{"compound": "orthorhombic Ag2MgSr", "space_group": "Pnma", "method": "r2SCAN meta-GGA", "density ρ [g cm⁻³]": 5.34, "formation energy with respect to competing phases [meV per atom]": 34, "cohesive energy E_c [eV per atom]": 2.53, "DOS(E_F) [per eV per atom]": 0.43}
{"compound": "orthorhombic ordered PtSn0.5Ge0.5", "space_group": "Pmmn", "method": "r2SCAN meta-GGA", "density ρ [g cm⁻³]": 12.94, "formation energy with respect to competing phases [meV per atom]": 18, "cohesive energy E_c [eV per atom]": 5.15, "DOS(E_F) [per eV per atom]": 0.33}
{"compound": "titanium aluminum zirconium oxide glass (Al/(Ti+Al+Zr) = 0.22, Zr/(Ti+Al+Zr) = 0.06)", "method": "r2SCAN+rVV10", "remark": "a learned potential made the glass", "density ρ [g cm⁻³]": 3.922, "elastic modulus [GPa]": 134.568, "average cation coordination": 5.562, "bond length (mean) [Å]": 1.936, "ΔE_form [eV per atom]": -3.295}
{"compound": "orthorhombic Co2Pt4WMo", "space_group": "Amm2", "system": "m/n superlattice, m = 1, n = 1", "method": "DFT (PBEsol)", "density ρ [g cm⁻³]": 17.70, "⟨d_NN⟩ [Å]": 2.630, "lattice parameter along the a axis [Å]": 4.380, "b [Å]": 5.336, "c-axis length [Å]": 9.457, "average bond length from Mo to its 12 closest atoms [Å]": 2.684}
{"compound": "orthorhombic NaOH·H2O", "space_group": "Pbca", "method": "r2SCAN meta-GGA", "density ρ [g cm⁻³]": 1.80, "formation energy with respect to competing phases [meV per atom]": 10, "cohesive energy E_c [eV per atom]": 3.55, "experiment": "density 1.72 g/cm³ (orthorhombic)"}
{"compound": "trigonal Cu3YP2", "space_group": "P-3m1", "method": "r2SCAN meta-GGA", "density ρ [g cm⁻³]": 6.35}
{"compound": "HgGa4As4S", "space_group": "I-4", "method": "r2SCAN+rVV10", "density ρ [g cm⁻³]": 5.85, "formation energy with respect to competing phases [meV per atom]": 64, "cohesive energy E_c [eV per atom]": 3.18}
{"compound": "tantalum titanium oxide glass (Ti/(Ta+Ti) = 0.39)", "method": "r2SCAN+rVV10", "remark": "a learned potential made the glass", "density ρ [g cm⁻³]": 6.456, "elastic modulus [GPa]": 101.984, "average cation coordination": 5.633, "bond length (mean) [Å]": 1.952, "ΔE_form [eV per atom]": -3.114}
{"compound": "orthorhombic LaSr2Si4", "space_group": "Immm", "method": "r2SCAN meta-GGA", "density ρ [g cm⁻³]": 4.09, "formation energy with respect to competing phases [meV per atom]": 21, "cohesive energy E_c [eV per atom]": 4.34, "DOS(E_F) [per eV per atom]": 0.48}
{"compound": "trigonal InZrB", "space_group": "P-3m1", "method": "r2SCAN meta-GGA", "density ρ [g cm⁻³]": 7.13, "formation energy with respect to competing phases [meV per atom]": 114, "cohesive energy E_c [eV per atom]": 5.37, "DOS(E_F) [per eV per atom]": 0.63}
{"compound": "amorphous Hf60Y40 oxide", "method": "r2SCAN+rVV10", "remark": "a learned potential made the glass", "density ρ [g cm⁻³]": 7.82}
{"compound": "monoclinic FeMg5O6", "space_group": "C2/m", "method": "r2SCAN+U", "density ρ [g cm⁻³]": 4.00}
{"compound": "monoclinic Mn3MoB4", "space_group": "Pm", "method": "r2SCAN meta-GGA", "density ρ [g cm⁻³]": 6.97, "formation energy with respect to competing phases [meV per atom]": 24, "cohesive energy E_c [eV per atom]": 5.47, "DOS(E_F) [per eV per atom]": 0.24}
{"compound": "Te-In-Ga glass (8 at.% In and 5 at.% Ga, balance Te)", "method": "r2SCAN+rVV10", "remark": "a learned potential made the glass", "density ρ [g cm⁻³]": 5.73}
{"compound": "amorphous Hf₀.₅₄Mg₀.₃₈Sr₀.₀₈OxNy (N/(N+O) = 0.06)", "method": "r2SCAN+rVV10", "remark": "a learned potential made the glass", "density ρ [g cm⁻³]": 7.22}
{"compound": "orthorhombic Ag2MgBa6", "space_group": "Immm", "method": "r2SCAN meta-GGA", "density ρ [g cm⁻³]": 4.26}